Calculated properties

Crystal; Symmetry; Case; Theory; Remark; Result
orthorhombic Ga3Ag2Sc3; Cmcm; -; r2SCAN; -; "3d-projected electron count per Sc site in the occupied bands 1.8; DOS-weighted average of E − EF over occupied Sc 3d states -1.65 eV; 4d-projected electron count per Ag site in the occupied bands 9.7; DOS-weighted average of E − EF over occupied Ag 4d states -5.53 eV; 4s-projected electron count per Ga site in the occupied bands 1.2; DOS-weighted average of E − EF over occupied Ga 4s states -6.63 eV"
rhombohedral Ga4CdSb4S; R3m; holes; HSE06 with spin–orbit coupling; -; "max. power factor/τ (T = 300 K) 3.0 ×10¹⁰ W/(m K² s); max. power factor/τ (T = 600 K) 8.6 ×10¹⁰ W/(m K² s); max. power factor/τ (T = 900 K) 15 ×10¹⁰ W/(m K² s)"
rhombohedral TaHfN2; R-3m; -; r2SCAN; -; formation energy -1.4 eV atom⁻¹
tetragonal Pu3TlCs4O12; I4/mmm; -; r²SCAN+U; -; μ_0M_s 0.096 T
trigonal InSiCN; P3m1; -; r2SCAN; -; hole effective mass (harmonic mean over directions) 0.537 mₑ
orthorhombic NpScO3; Pnma; -; r²SCAN shifted to the HSE06 gap; -; "n(0) 2.21; optical dielectric constant 4.87; real part of the complex refractive index at 589 nm 2.30; static electronic birefringence 0.009; 589 nm birefringence 0.006; Abbe number 14"
Ag6Cu; R-3; -; LDA; -; minimum optical phonon frequency ω_min at the Γ point (imaginary modes negative) 98.88 1/cm
VCu5Zn4; P4/mmm; -; r2SCAN; metallic, and in good metals electrons carry most of the heat; "B/G ratio 2.78; longitudinal speed of sound 4.91 km/s; vt 2.42 km/s; Debye sound velocity vD 2.72 km/s; Debye temp. 348 K; minimum lattice contribution to the thermal conductivity 1.0 W/m-K"